Calculated properties

[r²SCAN+U+rVV10] tungsten sulfide tetrachloride (WSCl4) (space group P-1, No. 2): nearest neighbours (W–S) = 2.08 Å, nearest neighbours (W–Cl) = 2.29 Å
[DFT (r2SCAN)] RhZnGa (space group C2/m, No. 12): nearest neighbours (Zn–Zn) = 2.54 Å, nearest neighbours (Rh–Ga) = 2.57 Å
[r²SCAN+U] MnInGaO4 (space group Imma): nearest neighbours (Ga–O) = 1.88 Å, nearest neighbours (In–O) = 2.16 Å, nearest neighbours (Mn–O) = 2.19 Å
[DFT (r2SCAN)] V2CrCo3Ga2 (space group Pn-3m, No. 224): nearest neighbours (Cr–Ga) = 2.49 Å, nearest neighbours (V–Co) = 2.49 Å, nearest neighbours (V–Cr) = 2.49 Å
[r²SCAN+rVV10] AgInSn2Br6 (space group R3, No. 146): nearest neighbours (Sn–Br) = 2.76 Å, nearest neighbours (Ag–Br) = 2.86 Å, nearest neighbours (In–Br) = 3.14 Å
[DFT (r2SCAN)] Ca3PtO6 (space group R-3, No. 148): nearest neighbours (Pt–O) = 1.96 Å, nearest neighbours (Ca–O) = 2.29 Å
[DFT (r2SCAN)] CaPb3 (space group Pm-3m, No. 221): nearest neighbours (Ca–Pb) = 3.47 Å
[DFT (r2SCAN)] Ag2BeSiO4 (space group Pca2_1, No. 29): nearest neighbours (Be–O) = 1.62 Å, nearest neighbours (Si–O) = 1.63 Å, nearest neighbours (Ag–O) = 2.35 Å
[DFT (r2SCAN)] Sr2Pd5Sb2 (space group P4/mmm, No. 123): nearest neighbours (Pd–Sb) = 2.59 Å, nearest neighbours (Sr–Pd) = 2.99 Å
[DFT (r2SCAN)] MnPd2Cu2Au (space group Pmc2_1, No. 26): nearest neighbours (Pd–Cu) = 2.53 Å, nearest neighbours (Cu–Au) = 2.68 Å, nearest neighbours (Mn–Pd) = 2.70 Å
[r²SCAN+rVV10] CsK3U2Te6 (space group C2/m, No. 12): nearest neighbours (U–Te) = 3.07 Å, nearest neighbours (K–Te) = 3.34 Å, nearest neighbours (Cs–Te) = 3.59 Å
[r²SCAN+rVV10] C19H15BBrNO2 (space group P-1, No. 2): nearest neighbours (H–O) = 0.99 Å, nearest neighbours (C–H) = 1.08 Å, nearest neighbours (C–N) = 1.34 Å, nearest neighbours (B–O) = 1.36 Å, nearest neighbours (C–C) = 1.37 Å, nearest neighbours (C–Br) = 1.91 Å
[r²SCAN+rVV10] Li2PoBr6 (space group P-31m, No. 162): nearest neighbours (Li–Br) = 2.73 Å, nearest neighbours (Po–Br) = 2.78 Å
[r²SCAN+rVV10] C7H7BO3 (space group C2/c): nearest neighbours (H–O) = 0.98 Å, nearest neighbours (C–H) = 1.08 Å, nearest neighbours (C–O) = 1.23 Å, nearest neighbours (B–O) = 1.36 Å, nearest neighbours (C–C) = 1.38 Å
[r²SCAN+rVV10] KYCuS3 (space group P2_1/m, No. 11): nearest neighbours (Cu–S) = 2.27 Å, nearest neighbours (Y–S) = 2.71 Å, nearest neighbours (K–S) = 3.16 Å
[DFT (r2SCAN)] Cr12P7 (space group P-6, No. 174): nearest neighbours (Cr–P) = 2.31 Å